Computed values

compound  symmetry  method  result
wurtz-kesterite Li2ZnSnSe4  -  r2SCAN  unit cell volume 398.2 Å³; number of atoms in the cell 16
PrMnCo8Ge2  No. 141  PBE  unit cell volume (48 atoms) 632.6 Å³
Ba3SrO4  No. 65  r2SCAN  cell volume V 324.3 Å³; number of formula units Z 2
barium hexaselenohypodiphosphate  No. 14  r²SCAN+rVV10  unit cell volume 572.8 Å³; number of formula units Z 2; volume per atom 28.64 Å³
CdB2ZrS3O3  No. 1  HSE06  unit-cell volume (10 atoms) 176.7 Å³
KYCu2O4  P4/mmm  r²SCAN+U  volume of the conventional unit cell 104.3 Å³; number of atoms in the cell 8
MgHg2S3  No. 9  PBEsol+D3(BJ)  volume of the conventional unit cell 573.7 Å³; number of atoms in the cell 24
ordered ZnGa1.5Al0.5O4  No. 166  r2SCAN  unit-cell volume (hexagonal axes) 426.2 Å³; number of atoms in the cell 42
ScPdAuZn  No. 216  r²SCAN+D3(BJ)  unit cell volume (Z = 4) 259.4 Å³
Ta2TiCN2  No. 6  MACE-MPA-0 (machine-learned potential)  cell volume V 68.20 Å³; number of atoms in the cell 6
Ba4Cu  No. 64  r²SCAN+rVV10  unit cell volume (20 atoms) 1074 Å³; volume per atom 53.68 Å³
Sb3Ga2N5  I-4m2  r2SCAN  unit-cell volume (20 atoms) 304.9 Å³
Sc2PdAu  P4/mmm  rMS-RPBEl  cell volume (Z = 1) 75.60 Å³
La3Mn2Sn7  P2/m  PBE  unit-cell volume 316.1 Å³; number of atoms in the cell 12
Ce2PdRh5B2  I4/mmm  MACE-MPA-0 (machine-learned potential)  volume of the unit cell 304.6 Å³; number of atoms in the cell 20; volume per atom 15.23 Å³
TiTaSeTe3  No. 156  vdW-DF2  volume of the conventional unit cell (6 atoms) 182.4 Å³